Computed values

| Formula | Space group | Case | Functional | Remark | 600 K Seebeck coefficient when doped to 1e+18 carriers per cubic centimeter [uV/K] | 600 K Seebeck coefficient when doped to 1e+19 carriers per cubic centimeter [uV/K] | 600 K Seebeck coefficient when doped to 1e+20 carriers per cubic centimeter [uV/K] | 600 K Seebeck coefficient when doped to 1e+21 carriers per cubic centimeter [uV/K] |
|---|---|---|---|---|---|---|---|---|
| ordered Ba0.5Sr0.5F2 | #141 | hole-type charge carriers | HSE06 with spin–orbit coupling | The holes are so heavy that they may hop rather than move in bands, which the calculation assumes | 871 | 673 | 474 | 275 |